DFT results

Rb2TlCd2F7 [I4/mmm, No. 139] was studied in r²SCAN, where its Cd 4d orbital occupancy per atom equals 9.9, its centroid of the occupied Cd 4d PDOS (E_VBM = 0) equals -5.10 eV, its F 2p orbital occupancy per atom equals 5.8 and its centroid of the occupied F 2p PDOS (E_VBM = 0) equals -1.83 eV.
Within HSE06, double perovskite Ba2ScNbO6 [Fm-3m, No. 225] is found to have a computed E_gap of 4.23 eV.
Within r2SCAN+rVV10, a (001)-oriented Sr5Cd2Sb5F surface [Cmcm, No. 63] (a half-occupied layer of Sr termination above Cd) is found to have a work function of 2.83 eV.
HoAl3Cl12 [P3112, No. 151] was studied in r2SCAN+rVV10 (remark: 4f levels left out), where its energy above the ground-state hull equals 37 meV per atom and its density equals 2.37 g/cm³.
Ta2NiAl3 [P63/mmc, No. 194] was studied in rev-vdW-DF2, where its formation energy per atom equals -0.47 eV/atom.
the InGaAs2/LaN0.39O0.91 interface was studied in r²SCAN (remark: a learned potential made the glass; this method failed its lab check), where its insulator density equals 5.761 g/cm³ and its electronic contribution to the insulator's dielectric constant equals 4.998.
Within GGA-PBEsol, ZrNbRu [I4mm, No. 107] is found to have a V/N of 17.3 Å³ per atom.
SrMnGa [P4/nmm] was studied in GGA-PBEsol, where its lowest optical phonon frequency at Γ (imaginary shown as negative) equals 76.43 1/cm.
Valence-band holes in SrYGa3O7 [Cmm2, No. 35] was studied in HSE06 + SOC, where its thermopower at 900 K for a doping level of 1e+18 cm⁻³ equals 824 uV/K, its thermopower at 900 K for a doping level of 1e+19 cm⁻³ equals 625 uV/K, its thermopower at 900 K for a doping level of 1e+20 cm⁻³ equals 427 uV/K and its thermopower at 900 K for a doping level of 1e+21 cm⁻³ equals 230 uV/K.
Within r²SCAN, Zr3AuCN [P-3m1, No. 164] is found to have a stiffness coefficient c11 of 304 GPa, a stiffness coefficient c12 of 122 GPa, a stiffness coefficient c13 of 120 GPa, a stiffness coefficient c33 of 306 GPa, a stiffness coefficient c44 of 54.7 GPa and a stiffness coefficient c14 of -9.0 GPa.
C6H9BrN2O6P2 [P-1, No. 2] was studied in r2SCAN+rVV10, where its me* along a equals 3.5 m_0.
Within TM, Hf4AuCuC2 [P-6m2] is found to have a density of electronic states g(E) within roughly 0.2 eV on either side of the Fermi level of 0.736 states/eV per atom.
Within r²SCAN, La6CoRh2 [P21/c, No. 14] is found to have an average net Bader charge per La atom of 0.88 e, an average net Bader charge per Co atom of -1.50 e and an average net Bader charge per Rh atom of -1.88 e.
Mg2CdS3 [Fdd2, No. 43] was studied in r²SCAN, where its electron effective mass m* equals 0.27 m_0.
a-HfSiOxNy (Hf:Si = 57:43, O:N = 88:12) was studied in r²SCAN (remark: a learned potential made the glass), where its static dielectric constant equals 12.6.
Within r²SCAN, In2Si [P21/m] is found to have a density of 5.76 g/cm³, a cohesive energy per atom of 3.13 eV/atom and a DOS at the Fermi level of 0.30 per eV per atom.